Simulation summary

1. CaMnSiO$_5$ [C2/c]: r²SCAN site magnetic moment (max.) 2.34 μ_B, μ_0M_s 0.00 T, energy gain of the FM state over the most stable alternative spin configuration -48 meV per magnetic atom
2. ullmannite-type PdSbS: r²SCAN D(E$_F$) 0.35 per eV per atom
3. praseodymium chromium boride (PrCrB$_4$) [Pbam]: r²SCAN maximum atomic-sphere spin moment excluding 4f moments 1.88 μ_B, E(best non-AM order) − E(best AM order) -246 meV per magnetic atom
4. La-Cu-Au compound La$_4$CuAu$_3$ [Pmm2]: r²SCAN electron occupation of the 5d subshell per gold atom 9.5, Au 5d-band center vs. E$_F$ (occupied states) -5.07 eV
5. Th$_3$AsN$_3$ [R$\bar{3}$]: r²SCAN theoretical density 8.85 g/cm^3, E$_{compound}$ − E$_{competing}$ phases 14 meV atom⁻¹, energy of cohesion 6.81 eV/atom
6. antimony (0001)–potassium magnesium fluoride (110) (cubic perovskite structure) interface: r2SCAN+rVV10 film–substrate separation 2.60 Å
7. potassium cerium copper chloride (KCeCu$_2$Cl$_8$) [P$\bar{1}$]: r2SCAN+U electron effective mass for density of states calculations 6.0 m0, N$_c$ at 300 K 3.7e+20 cm⁻³, energy separation to the next conduction band of the same spin 0.12 eV, hole mass 7.7 m0, density-of-states mass m$_d$* for holes 6.0 m0, effective density of states for holes at T = 300 K 3.7e+20 cm⁻³
8. I4/m Ti4O5(001) on I4/mmm Ca4Bi2O(001): r2SCAN+rVV10 shortest interatomic distance across the interface 2.35 Å, interface dipole -1.24 eV
9. Ba-Sr-Zn compound BaSrZn$_{10}$ [Pmmm]: r²SCAN interband ε$_2$ at 0.5 eV 78, interband ε$_2$ at 0.75 eV 39, interband ε$_2$ at 1 eV 27, interband ε$_2$ at 1.25 eV 26, interband ε$_2$ at 1.5 eV 27, interband ε$_2$ at 2 eV 28
10. Zr-Ru-Cu compound Zr$_4$RuCu [Cmmm]: r²SCAN (remark: metallic, and in good metals electrons carry most of the heat) K/G 2.37, longitudinal sound velocity v$_L$ 5.18 km s⁻¹, shear sound velocity 2.69 km s⁻¹, average sound velocity 3.01 km s⁻¹, T$_{Debye}$ 335 K, minimal lattice thermal conductivity (k$_{min}$) 0.82 W/m-K
11. Ce$_2$Tc$_2$Ge$_2$C [C2/m]: r²SCAN Ge NQCC (absolute value) 51.3 MHz, highest NQR transition frequency for Ge 8.46 MHz, electric field gradient (EFG) V$_{zz}$ at carbon nuclei -3.16 ×10²¹ V/m², asymmetry parameter of the electric field gradient at C 0.39
12. dysprosium rhodium germanide (DyRhGe) [Pnma]: r²SCAN ρλ along the worst axis 27.6 ×10⁻¹⁶ Ω m²